Computed values

## BiAuO<sub>3</sub> [Pnma]
r2SCAN+rVV10 results
rigidity modulus: 30 GPa
tensile modulus: 79 GPa

## NiPd<sub>6</sub>Al<sub>2</sub> [Fmmm]
DFT (r2SCAN) results
rigidity modulus: 58.1 GPa
tensile modulus: 157 GPa
negative ratio of transverse to axial strain: 0.35
mass density: 9.86 g/cm³
bulk modulus: 171 GPa
universal elastic anisotropy (A<sub>U</sub>): 1.3

## Y3RuPt2InSn2 [Amm2]
DFT (r2SCAN) results
rigidity modulus: 41.5 GPa
tensile modulus: 111 GPa
negative ratio of transverse to axial strain: 0.34
mass density: 9.56 g/cm³
bulk modulus: 112 GPa
universal elastic anisotropy (A<sub>U</sub>): 1.1

## LuYMgSnO<sub>6</sub> [R3]
DFT (r2SCAN) results
rigidity modulus: 71 GPa
tensile modulus: 183 GPa

## ScBe<sub>2</sub>B<sub>12</sub> [Fm-3m]
DFT (r2SCAN) results
rigidity modulus: 97 GPa
tensile modulus: 254 GPa

## KSrTiRuO<sub>6</sub> [Pmmm]
DFT (r2SCAN) results
rigidity modulus: 116 GPa
tensile modulus: 287 GPa

## Pd<sub>2</sub>Si [P-62m]
DFT (r2SCAN) results
rigidity modulus: 54 GPa
tensile modulus: 147 GPa

## orthorhombic Ba<sub>2</sub>SiO<sub>4</sub>
DFT (r2SCAN) results
rigidity modulus: 37.8 GPa
tensile modulus: 97.9 GPa
negative ratio of transverse to axial strain: 0.30
mass density: 5.44 g/cm³
bulk modulus: 79.1 GPa
universal elastic anisotropy (A<sub>U</sub>): 0.44
measured: density = 5.4 g/cm³